NaBrO3 [P213] by r2SCAN0 (remark: of the electrons alone, at long wavelengths) => index of refraction (n) 1.58, birefringence 0.000; vs experiment: refractive index 1.617 (single crystal, at 589 nm, 298 K)